First-principles data

With optPBE-vdW, we obtain for In2GeSTe2 in P3m1 a ΔEf of -0.3 eV atom⁻¹. With r2SCAN, we obtain for NaAg5F6 in C2/m a ΔEf of -1.4 eV atom⁻¹. Experimentally, SnS (herzenbergite, Pnma) has a formation enthalpy of -0.52 eV/atom. Calculations on stannous sulfide (SnS) in Pm-3m with optPBE-vdW yield a ΔEf of -0.3 eV atom⁻¹. Calculations on Cu4Fe2O5 in C2 with r2SCAN+U yield a ΔEf of -1.0 eV atom⁻¹.